{"formula": "Gd5O10Te2Cl3", "sg": "C2/m", "xc": "DFT-HSE06", "theoretical band-gap energy [eV]": 4.83}
{"formula": "Ca2RhF8", "sg": "C2/m", "xc": "HSE12s", "theoretical band-gap energy [eV]": 2.88}
{"formula": "BaSbTe2F", "sg": "P4/nmm", "xc": "DFT-HSE06", "theoretical band-gap energy [eV]": 0.27}
{"formula": "PtSc2B6", "sg": "Pbam", "xc": "DFT-r2SCAN", "theoretical band-gap energy [eV]": 0.00}
{"formula": "gahnite (Al2ZnO4)", "case": "under biaxial strain of -2% in the (110) plane", "xc": "DFT-r2SCAN", "theoretical band-gap energy [eV]": 4.82}
{"formula": "ordered Ta1.5Nb1.5S2", "sg": "Amm2", "xc": "rVV10", "theoretical band-gap energy [eV]": 0.00}
{"formula": "Ga2S2Te", "sg": "Cc", "case": "-1.5% uniaxial strain along [100]", "xc": "B1WC", "theoretical band-gap energy [eV]": 2.67}
{"formula": "Ca2ZnBiAs", "sg": "P21/m", "xc": "r2SCAN+rVV10", "theoretical band-gap energy [eV]": 0.47}